Calculated properties

r2SCAN run on GaAlNSb (P3m1, trigonal) finished: volume of the conventional unit cell = 75.77 Å³, number of atoms in the cell = 4
SOGGA run on InGa3P3Sb (R3m, rhombohedral) finished: volume of the conventional unit cell (hexagonal axes) = 556.2 Å³, number of formula units Z = 3, volume per atom = 23.18 Å³
r2SCAN run on Zr4C2PSe (P-6m2, hexagonal) finished: volume of the conventional unit cell = 129.3 Å³, number of atoms in the cell = 8, volume per atom = 16.16 Å³
PBEsol run on tungsten antimonide (WSb2) (I4/mcm, tetragonal) finished: volume of the conventional unit cell (12 atoms) = 246.6 Å³, volume per atom = 20.55 Å³
r2SCAN run on CsCl-type NiAl finished: volume of the conventional unit cell (2 atoms) = 23.42 Å³
r2SCAN+rVV10 run on sodium thallium yttrium chloride (NaTl2YCl6) (P21/c, monoclinic) finished: volume of the conventional unit cell (20 atoms) = 559.2 Å³, volume per atom = 27.96 Å³
PBE+D3(BJ) run on hafnium titanium sulfide (HfTiS4) (P2/m, monoclinic) finished: volume of the conventional unit cell = 118.8 Å³, number of atoms in the cell = 6
PBEsol run on intermetallic CaLa2Ni4Ga2 (C2/m, monoclinic) finished: volume of the conventional unit cell = 336.4 Å³, number of formula units Z = 2